* K3InPu2S6 (potassium indium plutonium sulfide) in C2/m: r2SCAN+rVV10 average electron effective mass 18.00 m_0
* cubic LaAlO3 in Pm-3m: r2SCAN average electron effective mass 0.59 m_0
* Cs3Pm2SmTe6 (cesium promethium samarium telluride) in C2/m: r2SCAN+rVV10 average electron effective mass 0.46 m_0
* C12H12F3NO3S in P1: r2SCAN+rVV10 average electron effective mass 8.10 m_0
* Ta2MoO8 (tantalum molybdenum oxide) in Cmm2, under an applied pressure of 15 GPa: PBEsol average electron effective mass 0.57 m_0
* LiAgIn2Se4 (lithium silver indium selenide) in I-4: PBEsol average electron effective mass 0.11 m_0
* F1 H2 Rb1 Sr1 in P4/mmm: LDA average electron effective mass 0.44 m_0
* fluorine in Fmmm, under an applied pressure of 6 GPa: TASK average electron effective mass 1.50 m_0
* Rb3Ca2CdF9 (rubidium calcium cadmium fluoride) in P-3m1: r2SCAN average electron effective mass 0.61 m_0
* Ba3 Nb2 O18 P4 in P-1: r2SCAN average electron effective mass 11.00 m_0
* Ni5(SeO3)4Br2 in P-1: r2SCAN+U average electron effective mass 6.70 m_0
* Hf4 In1 Pt4 Sb2 Tl1 in I-4: OFR2 (remark: doubtful) average electron effective mass 0.77 m_0